compound	method	K_0 [GPa]	experiment
orthorhombic elemental uranium	DFT-r2SCAN	161	bulk modulus 100 GPa (orthorhombic)